Computed values

MgMnSe₂ [#166]
functional: r²SCAN
TCW: -132 K

K₂MnCr₂S₆ [#12]
functional: r²SCAN
TCW: 212 K

cubic Sr₂NiIrO₆
functional: r2SCAN+U
TCW: 71 K

Ba2CoZn4 [I4/mmm]
functional: r²SCAN
TCW: -281 K

Ti₄NiAu [#123]
functional: r²SCAN
TCW: -47 K
magnon bandwidth: 117 meV

BaCr₂O₄ [#59]
functional: r2SCAN+U
TCW: -126 K

Na₂V(CO₃)(SO₄) [#11]
functional: r2SCAN+U
TCW: -7.2 K

Mn₂(PO₄)F [#15]
functional: r2SCAN+U
TCW: -37 K
observed: Curie-Weiss temperature = -50 K (Curie-Weiss fit above about 100 K, magnetic susceptibility)

MnScInF₆ [#149]
functional: r2SCAN+U
TCW: 0.35 K

Na2Fe(HPO3)2 [Pnma]
functional: r2SCAN+U
TCW: -15 K

PbGdF₅ [#15]
functional: r²SCAN
TCW: -0.63 K

Mn3(PO4)2 [P-1]
functional: r2SCAN+U
TCW: -53 K

C₁₀H₈CoN₂O₆V₂ [#2]
functional: r2SCAN+rVV10
TCW: -34 K

Mg₂NbVO₆ [#146]
functional: r2SCAN+U
TCW: -6.6 K

CrSn₂ [#70]
functional: r²SCAN
TCW: -895 K

K₂Cr₂TiS₆ [#12]
functional: r²SCAN
TCW: 47 K

ZnMnTeSe [#160]
functional: r²SCAN
TCW: -345 K

MgFeRuP₂ [#119]
functional: r²SCAN
remark: The state that began with all its spins parallel has lost its moments, and lies 21 meV per spin above this order in r2SCAN, which is far less than parallel spins do in the model. So its spins don't follow the model, and none of these values can be relied on
TCW: -278 K

AgBi2RuO6 [R3]
functional: r²SCAN
TCW: -347 K

PtVO₄ [#109]
functional: r²SCAN
TCW: -1.9 K

BaGd2O4 [Pnma]
functional: r²SCAN
TCW: -19 K